Computed values

Within PBEsol+DMFT, Zn2Ti (P-3m1) is found to have an electronic heat capacity coefficient of 5.580 mJ/(mol K²).
Within PBEsol+DMFT, TiTaCo (Fmmm) (+4.5% biaxial strain in the (010) plane) is found to have an electronic heat capacity coefficient of 10.938 mJ/(mol K²).